DFT results

## triclinic SrLu$_{7}$Nb$_{8}$C$_{16}$ in P-1
r²SCAN results
bulk modulus: 205 GPa

## Ru2RhPt in P4mm
r²SCAN results
bulk modulus: 304 GPa

## NiPt2Cu3 in Pmmm
EAM (force field) results
bulk modulus: 165 GPa

## monoclinic Ti$_{2}$TeS$_{6}$ in C2/m
r2SCAN+rVV10 results
bulk modulus: 37 GPa

## monoclinic Ta$_{2}$MoS$_{5}$Se in Cm
rVV10 results
bulk modulus: 53 GPa

## hexagonal YMgAg$_{2}$ in P6$_{3}$/mmc
r²SCAN results
bulk modulus: 71 GPa

## cubic Ti$_{3}$InO in Pm-3m
r²SCAN results
bulk modulus: 138 GPa

## cubic KAu$_{3}$Te$_{4}$ in Pm-3n
r²SCAN results
bulk modulus: 54 GPa

## orthorhombic V$_{3}$Ir$_{2}$Pt$_{3}$ in Immm
r²SCAN results
bulk modulus: 249 GPa

## orthorhombic YNi$_{2}$In in Pmma
r²SCAN results
bulk modulus: 99 GPa

## orthorhombic Ca$_{2}$Pd$_{2}$Cd in Immm
r²SCAN results
bulk modulus: 65 GPa

## tetragonal RbNaMg$_{2}$P$_{2}$ in P4mm
PBEsol results
bulk modulus: 25 GPa

## Ca4MgAl2Si3O14 in P1
r²SCAN results
bulk modulus: 100 GPa

## orthorhombic Na$_{3}$SnBi$_{2}$ in Cmcm
r2SCAN+rVV10 results
bulk modulus: 33 GPa

## tetragonal CrZrSbO$_{6}$ in P4$_{2}$nm
r2SCAN+U results
bulk modulus: 213 GPa

## trigonal Mo$_{3}$SSe$_{5}$ in P3m1
r2SCAN+rVV10 results
bulk modulus: 46 GPa